DFT results

| crystal | space group | theory | remark | result |
|---|---|---|---|---|
| orthorhombic NiO4VZn | C2221 | r2SCAN+U | - | volume of the unit cell 580.7 Å³; number of formula units Z 8; volume per atom 10.37 Å³ |
| monoclinic BaNd2O10Ti3 | P21/m | HSE06 hybrid DFT | it relaxed far from the starting structure | volume of the unit cell (Z = 4) 836.5 Å³ |
| tetragonal As2KMg4P | P4/mmm | OFR2 | - | volume of the unit cell 191.9 Å³; number of atoms in the cell 8 |
| cubic BiCu3S4 | P-43m | DFT-LDA | - | volume of the unit cell (Z = 1) 153.3 Å³ |
| hexagonal Hf2NPb | P63/mmc | HSE12s | - | volume of the unit cell (Z = 2) 137.6 Å³ |
| tetragonal AgCo2MnN | P4/mmm | r2SCAN meta-GGA | - | volume of the unit cell 58.26 Å³; number of atoms in the cell 5 |
| defect chalcopyrite zinc thiogallate | - | r2SCAN meta-GGA | - | volume of the unit cell (14 atoms) 292.6 Å³; volume per atom 20.90 Å³ |
| Zr2TaCu3 | P4/mmm | HSE06 hybrid DFT | - | volume of the unit cell (Z = 1) 99.35 Å³ |
| monoclinic AsS2 | C2/m | r2SCAN+D3(BJ) | - | volume of the unit cell (Z = 8) 513.4 Å³ |
| hexagonal MoNiRu2 | P-6m2 | vdW-DF-cx | - | volume of the unit cell (4 atoms) 53.54 Å³; volume per atom 13.38 Å³ |
| tetragonal AlInRh4Sc2 | P4/mmm | PET-OMAD-S (machine-learned potential) | - | volume of the unit cell (8 atoms) 122.4 Å³ |
| monoclinic AgHg2InS4 | Cm | PET-MAD-S 1.6+D3(BJ) (machine-learned potential) | - | volume of the unit cell 399.5 Å³; number of atoms in the cell 16 |
| TlCd5O(OH)6F5 | Pm | r2SCAN+rVV10 | - | volume of the unit cell (Z = 1) 272.4 Å³; volume per atom 11.35 Å³ |
| orthorhombic Si6Ti2W | C222 | PET-OMAD-S (machine-learned potential) | - | volume of the unit cell (Z = 2) 244.3 Å³ |
| cubic ordered KI0.25Br0.75 | Pm-3m | GGA-PBE | - | volume of the unit cell (8 atoms) 319.9 Å³ |
| B2 CuSc | - | GGA-PBE | - | volume of the unit cell (2 atoms) 34.71 Å³; volume per atom 17.36 Å³ |
| cubic aluminum monotelluride | Fm-3m | HISS | - | volume of the unit cell 195.4 Å³; number of atoms in the cell 8; volume per atom 24.42 Å³ |
| tetragonal Ni4ScSi2 | P42/mnm | r2SCAN meta-GGA | - | volume of the unit cell 174.7 Å³; number of formula units Z 2 |
| hexagonal Bi3Eu5 | P63/mcm | r2SCAN+rVV10 | - | volume of the unit cell 552.0 Å³; number of atoms in the cell 16 |
| rhombohedral Mo3Ta | R-3m | EAM (force field) | - | volume of the unit cell (hexagonal axes, Z = 3) 193.0 Å³; volume per atom 16.08 Å³ |
| monoclinic BiKLiNaO4 | P2/c | r2SCAN+rVV10 | - | volume of the unit cell 209.3 Å³; number of atoms in the cell 16 |
| rhombohedral GaIn3P2Sb2 | R3m | r2SCAN meta-GGA | - | volume of the unit cell (hexagonal axes) 689.6 Å³; number of atoms in the cell 24 |
| TaV7 | I4/mmm | PET-MAD-S 1.6 (machine-learned potential) | - | volume of the unit cell 226.6 Å³; number of atoms in the cell 16 |
| tetragonal Ag5F8Zn | I-4 | r2SCAN meta-GGA | - | volume of the unit cell 364.3 Å³; number of formula units Z 2 |